{"compound": "Pd2Ni2Hf3As4", "space_group": "Pm", "method": "DFT-r2SCAN", "V/N [Å³/atom]": 16.9}